First-principles data

Within r²SCAN+rVV10 with HSE06 band edges, a W(110) coating on LiF(001) is found to have a φ_Bn of 5.76 eV. Within r²SCAN, DyPtBi (F-43m) is found to have a Dy 5d PDOS at E_F (states/eV/Dy atom) of 0.026, a Pt 5d PDOS at E_F (states/eV/Pt atom) of 0.001, a Bi 6s PDOS at E_F (states/eV/Bi atom) of 0.001 and a Bi 6p PDOS at E_F (states/eV/Bi atom) of 0.007. Within r²SCAN, MnSn4 (I4/mmm) is found to have a Mn magnetic moment of 3.78 Bohr magnetons and a Sn magnetic moment of -0.04 Bohr magnetons. Cu₂Sb₂Se₅ (C2/m) was studied in r²SCAN+rVV10, where its nearest-neighbour bond length d(Cu–Se) equals 2.35 Å and its nearest-neighbour bond length d(Sb–Se) equals 2.61 Å. SrPd₂Bi (Pmmn) was studied in r²SCAN+rVV10, where its N(E_F) including spin-orbit coupling equals 0.52 per eV per atom. Within r²SCAN, CuScS₂ (P3m1) is found to have a density ρ of 3.96 g/cm³, an energy relative to competing phases of -30 meV atom⁻¹ and an energy of cohesion of 4.95 eV per atom. NiBi₃Te (P2₁/m) was studied in r²SCAN+rVV10, where its intraband plasma frequency equals 3.34 eV, its √⟨v_F²⟩ equals 5.76 ×10⁵ m/s, its bulk resistivity × electron mean free path equals 27.4 ×10⁻¹⁶ Ω m², its smallest intraband plasma frequency equals 1.91 eV, its max. plasma freq. equals 3.89 eV and its resistivity–mean free path product along the best axis equals 21.1 ×10⁻¹⁶ Ω m². La2Rh3IrP4 (P-4m2) was studied in r²SCAN, where its EFG V_zz (La) equals -1.45 ×10²¹ V/m², its EFG asymmetry parameter η at the La site equals 0.87, its La quadrupolar coupling constant C_Q (absolute value) equals 7.23 MHz and its maximum lanthanum nuclear quadrupole resonance (NQR) frequency equals 1.42 MHz.